Computed values

Y4Ni3MnO12 (space group P-1) / r2SCAN+U / other spins edge below the valence band top: 0.58 eV / other spins edge above the conduction band bottom: 1.23 eV
tetragonal Ag2BeBr4 (space group I-42m) / r2SCAN+rVV10 / hole mass (in the ab plane): 1.7 m_e / hole mass (along c): 1.9 m_e
CuPt-ordered InGaSb2 (space group R3m) / r2SCAN+rVV10 / interband ε2 (0.5 eV): 2.4 / interband ε2 (0.75 eV): 2.0 / interband ε2 (1 eV): 2.1 / interband ε2 (1.25 eV): 3.1 / interband ε2 (1.5 eV): 7.3 / interband ε2 (2 eV): 14
monoclinic Rb3PaSn2Te6 (space group C2/m) / r2SCAN+rVV10 / energy above hull: 0.0 meV/atom / cohesive energy: 3.55 eV/atom / density: 5.43 g/cm³ / formation energy with spin-orbit coupling: -0.941 eV/atom
monoclinic RbGaCr2O8 (space group C2/m), for T = 300 K / r2SCAN meta-GGA / median speed (heat carriers): 1.9 km/s
tetragonal La2Pd4AgSn3 (space group P-4m2) / r2SCAN meta-GGA / interband ε2 (0.5 eV): 81 / interband ε2 (0.75 eV): 37 / interband ε2 (1 eV): 23 / interband ε2 (1.25 eV): 19 / interband ε2 (1.5 eV): 13 / interband ε2 (2 eV): 13
orthorhombic UNp2O6 (space group Immm) / r2SCAN shifted to the HSE06 gap / refractive index at 589 nm (along a): 2.86 / refractive index at 589 nm (along b): 3.72 / refractive index at 589 nm (along c): 4.36
tetragonal Y2Pt3ZnSi4 (space group P-4m2) / r2SCAN meta-GGA / elastic constant (C11): 223 GPa / elastic constant (C12): 87.3 GPa / elastic constant (C13): 133 GPa / elastic constant (C33): 218 GPa / elastic constant (C44): 66.8 GPa / elastic constant (C66): 47.2 GPa
Rh3Ir3Pt (space group R-3) / r2SCAN meta-GGA / interband ε2 (0.5 eV): 218 / interband ε2 (0.75 eV): 97 / interband ε2 (1 eV): 62 / interband ε2 (1.25 eV): 52 / interband ε2 (1.5 eV): 45 / interband ε2 (2 eV): 34
monoclinic C16H14O2 (space group P21) / r2SCAN+rVV10 / formation energy: -0.09 eV/atom
tetragonal Pt2Si(101) deposited on tetragonal GdVO4(110) / r2SCAN+rVV10 (remark: this method failed a lab check: work of separation) / work of separation: 0.66 J/m²
In(101)/RuB2(210) / r2SCAN+rVV10 / work of separation: 1.88 J/m² / work of adhesion (at most twice the metal's surface energy): 1.03 J/m² / contact angle: 0 degrees / spacing: 1.43 Å
cubic Ti2CoIr (space group Fm-3m) / r2SCAN meta-GGA / magnetic moment: 0.42 μB/atom
monoclinic Zn2Mn3O8 (space group C2/m), for T = 300 K / r2SCAN+U / lattice thermal conductivity: 13 W/(m K) / isotopically pure lattice thermal conductivity: 13 W/(m K) / lattice thermal conductivity in 100 nm grains: 7.1 W/(m K) / lattice thermal diffusivity: 4.5 mm²/s / isochoric heat capacity: 2.93 MJ/(m³ K) / heat capacity weighted anharmonic linewidth percent of frequency: 1.5
tetragonal La2CoIr3P4 (space group P-4m2) / r2SCAN meta-GGA / plasma frequency: 2.73 eV / rms Fermi velocity: 3.29 ×10⁵ m/s / resistivity times mean free path: 26.0 ×10⁻¹⁶ Ω m² / lowest plasma frequency: 2.05 eV / highest plasma frequency: 3.01 eV / resistivity times mean free path along best axis: 22.1 ×10⁻¹⁶ Ω m²
GeSe2 (space group Fdd2) / r2SCAN + spin-orbit coupling (remark: The holes are so heavy that they may hop rather than move in bands, which the calculation assumes) / undoped Seebeck coefficient (a, 900 K): -860 μV/K / undoped Seebeck coefficient (b, 900 K): -860 μV/K / undoped Seebeck coefficient (c, 900 K): -838 μV/K
BiAs2S4 (space group P1) / r2SCAN meta-GGA / refractive indices for light polarised (at θ = 51° from z and φ = 98° from x): 2.883 / refractive indices for light polarised (at θ = 78° from z and φ = −162° from x): 3.092 / refractive indices for light polarised (at θ = 41° from z and φ = −58° from x): 3.278
trigonal Sn4S2Se5Te (space group P3m1) / rVV10 / lowest optical phonon at the zone centre (negative if imaginary): 15.44 cm⁻¹
cubic Ba4PoTe3 (space group Pm-3m) / r2SCAN+D3(BJ) / formation energy: -2.06 eV/atom
ZnSe0.5625S0.4375/Zn0.875Hg0.125Se heterostructure, (001) orientation, at the in-plane lattice constant of ZnSe / HSE06 + spin-orbit coupling / electron barrier from the first layer into the second: -0.380 eV / hole barrier from the first layer into the second: -0.322 eV / calculated first layer's gap: 2.549 eV / calculated second layer's gap: 1.847 eV
orthorhombic TiWSi (space group Pnma), (100) surface, 10.0 Å thick film / vdW-DF-cx / density of states within about 0.2 eV of the Fermi level: 0.719 states/eV per atom
hexagonal Nb3AsTe3 (space group P63/m) / r2SCAN meta-GGA / electron phonon coupling lambda: 0.29 / three lowest branches share of lambda: 12 % / superconducting temperature: 0.00 K / superconducting temperature anisotropic: 0.00 K / Sommerfeld coefficient with phonon enhancement: 6.9 mJ/(K² mol of formula units) / states of both spins at Fermi level: 0.33 per eV per atom
cubic Ca6Ge2O (space group Fm-3m), n-type conduction / HSE06 + spin-orbit coupling / Seebeck coefficient at 600 K (doping 1e+18 per cm³): -466 μV/K / Seebeck coefficient at 600 K (doping 1e+19 per cm³): -273 μV/K / Seebeck coefficient at 600 K (doping 1e+20 per cm³): -109 μV/K / Seebeck coefficient at 600 K (doping 1e+21 per cm³): -70 μV/K
Zr6RuCl15 (space group Im-3m), 99Ru Mössbauer spectrum / r2SCAN+rVV10 / isomer shift against Ru metal (Ru): 0.83 mm/s / quadrupole coupling (Ru): 0.00 mm/s
CuPN2 (space group I-42d), electrons / HSE06 + spin-orbit coupling / highest power factor over relaxation time (300 K): 2.6 ×10¹⁰ W/(m K² s) / highest power factor over relaxation time (600 K): 7.4 ×10¹⁰ W/(m K² s) / highest power factor over relaxation time (900 K): 13 ×10¹⁰ W/(m K² s)
tetragonal Rb3Pa2Se5Cl2 (space group I4/mmm) / r2SCAN+rVV10 / field gradient Vzz (Cl): 3.36 ×10²¹ V/m² / field gradient's asymmetry (Cl): 0.00 / quadrupole coupling size (Cl): 6.64 MHz / highest NQR line (Cl): 3.32 MHz
monoclinic Na2In2TeS6 (space group C2/m) / r2SCAN meta-GGA / energy above hull: 32 meV/atom / cohesive energy: 3.22 eV/atom / density: 3.86 g/cm³ / formation energy with spin-orbit coupling: -0.768 eV/atom
tetragonal KNa2O(OH) (space group I4mm), V_{H} / r2SCAN with HSE06 band edges (remark: further charges may be stable) / zero phonon line (electron capture at charge 0): 2.09 eV / relaxation energy (electron capture at charge 0): 1.11 eV / mean phonon energy (electron capture at charge 0): 39 meV / lower bound on the Huang Rhys factor (electron capture at charge 0): 28.4 / classical barrier to nonradiative capture (electron capture at charge 0): 0.22 eV / emission peak if radiative (electron capture at charge 0): 0.98 eV
monoclinic KSmP2S6 (space group P21) / r2SCAN meta-GGA (remark: 4f levels left out) / energy above hull: 0.0 meV/atom / density: 3.01 g/cm³
monoclinic Gd2Sc2BI5 (space group C2/m) / r2SCAN+rVV10 shifted to the HSE06 gap / calculated onset above band gap: 0.17 eV / onset of direct absorption at 10 per μm: 0.64 eV / direct absorption at 589 nm: 19 per μm / efficiency of an ideal solar cell 0.5 μm thick by direct absorption: 4.6 %
orthorhombic C10H8CdCl2N2 (space group Pban) / r2SCAN+rVV10 / layer thickness between outermost nuclei: 4.07 Å / layer spacing in the crystal: 6.00 Å / shortest contact between layers: 2.59 Å
Bi10Mo3O24 (space group C2), electrons / r2SCAN + spin-orbit coupling / Seebeck coefficient at 300 K (doping 1e+18 per cm³): -645 μV/K / Seebeck coefficient at 300 K (doping 1e+19 per cm³): -447 μV/K / Seebeck coefficient at 300 K (doping 1e+20 per cm³): -253 μV/K / Seebeck coefficient at 300 K (doping 1e+21 per cm³): -83 μV/K